Calculated properties

| crystal | space group | functional | result |
|---|---|---|---|
| Ge9Si | I-4m2, tetragonal | Tersoff (force field) | conventional cell volume 446.9 Å³; number of formula units Z 2 |
| SnO2 | P3221, trigonal | SevenNet-0+D3(BJ) (machine-learned potential) | unit cell volume (Z = 3) 142.2 Å³; volume per atom 15.80 Å³ |
| Hg4CdTe5 | I-4m2, tetragonal | r²SCAN+D4 | unit cell volume 701.5 Å³; number of atoms in the cell 20 |
| BiErO3 | R3c, rhombohedral | HSE06 hybrid DFT | unit-cell volume (hexagonal axes) 478.8 Å³; number of formula units Z 6 |
| Hf2PtS2Se4 | Cm | r²SCAN+D3(BJ) | volume of the unit cell (Z = 2) 417.6 Å³ |
| NbHS2 | P63/mmc, hexagonal | DFT (PBE) | unit cell volume 143.4 Å³; number of formula units Z 2 |
| WTa3 | Pm-3n, cubic | BLYP | volume of the unit cell (8 atoms) 147.9 Å³; volume per atom 18.49 Å³ |
| GaIn4P3As2 | Imm2, orthorhombic | r2SCAN meta-GGA | unit cell volume 513.0 Å³; number of atoms in the cell 20 |